Calculated properties

r²SCAN shifted to the HSE06 gap gives La3AsO3 (space group C2/m) a principal refractive index at 589 nm (9° from a) of 2.75, an index of refraction at 589 nm almost perpendicular to the ab-plane of 2.92 and an index of refraction for b-polarized light (589 nm) of 3.45.
r²SCAN gives amorphous Hf56Ta23Y21 oxide (remark: a learned potential made the glass) a static dielectric constant ε_0 of 17.819.
HSE predicts that Sb2AsS2 (space group C2/m) has a computed E_g (direct) of 0.84 eV.
HSE gives the Mg_Cu-Na_Cu complex in cuprite Cu2O an E_b ((Mg_Cu–Na_Cu)¹⁺ from Mg_Cu¹⁺ + Na_Cu⁰, energy released on pairing) of 0.61 eV.